[DFT (r2SCAN)] Ga27As25N2 in #1: magnetic moment per formula unit = 0.00 μB
[r²SCAN+rVV10] Li4SrBi2 in R-3m: net magnetic moment per formula unit = 0.00 μB
[hybrid DFT (HSE06)] VTaO4 in #109: magnetic moment per formula unit = 2.00 μB
[DFT (r2SCAN)] Li3Sr2Ge5 in #72: total magnetic moment per formula unit = 0.00 μB